Computed values

Within DFT (r2SCAN), YMgZr2Ir4 (space group R-3m) is found to have an energy above hull of 79 meV/atom, a cohesive energy of 6.52 eV/atom, a states at Fermi level of 0.39 per eV per atom, an unenhanced Sommerfeld coefficient of 7.36 mJ/(mol K²), a density of 12.5 g/cm³ and a formation energy with spin-orbit coupling of -0.788 eV/atom.

Sn2VSe5S (space group Cm) was studied in PBEsol+DMFT, where its electronic heat capacity coefficient γ equals 32.760 mJ/(mol K²).

Within PBEsol+DMFT, the (001) Ni8Sb surface (space group I4/mmm) (film 3.6 angstroms in thickness) is found to have an electronic heat capacity coefficient γ of 237.96 mJ/(mol K²).

SrPt2SnSb (space group P21/m) was studied in DFT (r2SCAN), where its energy above hull equals 46 meV/atom, its cohesive energy equals 4.64 eV/atom, its states at Fermi level equals 0.41 per eV per atom, its unenhanced Sommerfeld coefficient equals 4.85 mJ/(mol K²), its density equals 10.18 g/cm³ and its formation energy with spin-orbit coupling equals -0.820 eV/atom.

Within PBEsol+DMFT, Sr4RhAg3 (space group R-3m) is found to have an electronic heat capacity coefficient γ of 9.760 mJ/(mol K²).

Within PBEsol+DMFT, TaV2Ni6Zn3 (space group Cmmm) is found to have an electronic heat capacity coefficient γ of 23.80 mJ/(mol K²).

Within PBEsol+DMFT, HfZrMoN3 (space group P63mc) is found to have an electronic heat capacity coefficient γ of 9.210 mJ/(mol K²).

Within r²SCAN+rVV10, InSb2Se (space group C2/m) is found to have an energy above hull of 63 meV/atom, a cohesive energy of 3.00 eV/atom, a states at Fermi level of 0.015 per eV per atom, an unenhanced Sommerfeld coefficient of 0.16 mJ/(mol K²), a density of 5.81 g/cm³ and a formation energy with spin-orbit coupling of -0.263 eV/atom.

Within DFT (r2SCAN), Ag2Ga with Au substituted for 4 of the 18 Ag atoms and Sb for 2 of the 9 Ga atoms (remark: it fails the test of stability) is found to have a volume change on forming from the elements of -5.93 %, a heat of formation of -0.00861 eV/atom and an energy above competing phases of 0.099 eV/atom.

RaHg5 (space group P6/mmm) was studied in DFT (r2SCAN), where its energy above hull equals 5 meV/atom, its cohesive energy equals 0.97 eV/atom, its states at Fermi level equals 0.35 per eV per atom, its unenhanced Sommerfeld coefficient equals 4.92 mJ/(mol K²), its density equals 11.4 g/cm³ and its formation energy with spin-orbit coupling equals -0.350 eV/atom.

ErPdTl (space group P-62m) was studied in DFT (r2SCAN) (remark: 4f levels left out), where its energy above hull equals 0.0 meV/atom, its states at Fermi level equals 0.72 per eV per atom, its unenhanced Sommerfeld coefficient equals 5.10 mJ/(mol K²), its density equals 12.31 g/cm³ and its formation energy with spin-orbit coupling equals -0.749 eV/atom.

As measured, TiSe2 (P-3m1) has a cohesive energy of 4.49 eV per atom (heats of formation). As measured, TiSe2 (hexagonal, P-3m1) has a density of 5.26 g/cm³. Within r²SCAN+rVV10, TiSe2 (space group P63mc) is found to have an energy above hull of 6 meV/atom, a cohesive energy of 4.74 eV/atom, a states at Fermi level of 0.20 per eV per atom, an unenhanced Sommerfeld coefficient of 1.41 mJ/(mol K²) and a density of 5.08 g/cm³.

Zr3Pd2Zn9 (space group Immm) was studied in DFT (r2SCAN), where its energy above hull equals 32 meV/atom, its cohesive energy equals 3.14 eV/atom, its states at Fermi level equals 0.35 per eV per atom, its unenhanced Sommerfeld coefficient equals 11.5 mJ/(mol K²) and its density equals 8.02 g/cm³.

RhGa3P2 (space group Cm) was studied in PET-MAD, harmonic, on a structure that the potential relaxed and DFT didn't, where its ratio of the lowest phonon gap's upper edge to its lower (1 if there is no gap) by a learned potential equals 1.11, its zero-point energy by a learned potential equals 39.5 meV per atom and its vibrational entropy at 298 K by a learned potential equals 175.8 J/(mol K).

Within DFT (r2SCAN), full-Heusler Ni2HfSn (space group Fm-3m) is found to have a vibrational entropy (50 K) of 19.6 J/(mol K), a vibrational entropy (100 K) of 59.6 J/(mol K), a vibrational entropy (200 K) of 118.8 J/(mol K), a vibrational entropy (298 K) of 156.4 J/(mol K), a vibrational entropy (600 K) of 224.8 J/(mol K) and a vibrational entropy (1000 K) of 275.6 J/(mol K).

Within PBEsol+DMFT, CrIr2Ni (space group I-4m2) is found to have an electronic heat capacity coefficient γ of 24.908 mJ/(mol K²).